First-principles data

compound  symmetry  functional  result
MnVO$_4$  Imma  r2SCAN  unit cell volume 247.9 Å³; number of atoms in the cell 24
FrNaTe  P4/nmm  PET-MAD-S 1.6 (machine-learned potential)  unit cell volume 249.2 Å³; number of atoms in the cell 6; volume per atom 41.53 Å³
cubic CsPbCl$_3$  Pm$\bar{3}$m  PBE+D3  unit cell volume 185.5 Å³; number of atoms in the cell 5; volume per atom 37.09 Å³
K$_2$PbO$_3$  Cmc2$_1$  r2SCAN  unit cell volume 445.0 Å³; number of atoms in the cell 24; volume per atom 18.54 Å³
ordered SrHf$_{0.5}$Zr$_{0.5}$O$_3$  I4/m  PBE  unit cell volume 281.6 Å³; number of atoms in the cell 20; volume per atom 14.08 Å³
Ni$_2$Pd$_5$  C2/m  EAM (force field)  unit cell volume (14 atoms) 194.5 Å³; volume per atom 13.89 Å³
Mg$_3$Cd$_2$BeS$_3$Te$_3$  Cm  PBEsol  unit cell volume (Z = 2) 629.1 Å³; volume per atom 26.21 Å³
Cu$_5$Sn  R32  PET-OMat-S (machine-learned potential)  unit cell volume (hexagonal axes) 244.4 Å³; number of atoms in the cell 18